{"compound": "C8H12MnN10O2", "space_group": "Cc", "method": "r2SCAN+rVV10", "elastic modulus c46 [GPa]": 3.2}
{"compound": "CeCoGe", "space_group": "P4/nmm", "method": "r²SCAN", "shear modulus [GPa]": 30.5, "elastic modulus (E) [GPa]": 80.0, "lateral contraction ratio ν": 0.31, "mass per unit volume [g/cm³]": 7.68, "K [GPa]": 70.4, "universal anisotropic index": 2.6}
{"compound": "defect chalcopyrite ZnIn2Se4 (110) surface", "method": "r2SCAN+rVV10", "remark": "may be polar", "surface energy [J/m^2]": 0.69}
{"compound": "NaK2Cl3", "space_group": "I4/mmm", "method": "PET-MAD-S 1.6 (machine-learned potential)", "atomic volume [Å³/atom]": 28.3}
{"compound": "Na2Ba6Nb2O9(PO4)2", "space_group": "P-3m1", "method": "r²SCAN", "remark": "has imaginary modes; without LO-TO splitting", "top zone-centre optical mode [cm⁻¹]": 1102}
{"compound": "NaNdSiS4", "space_group": "P21/m", "method": "r2SCAN shifted to the HSE06 gap", "refractive index at 589 nm for light polarized nearly perpendicular to the ab plane": 2.27, "b-axis refractive index at 589 nm": 2.29, "refractive index at 589 nm for light polarized at 9° to a": 2.34}
{"compound": "Cs2UNp2S6", "space_group": "C2/m", "method": "r2SCAN+rVV10", "CBM effective mass [m_0]": 1.40}
{"compound": "rhombohedral perovskite BiAlO3", "method": "HSE06", "calculated energy band gap [eV]": 4.14}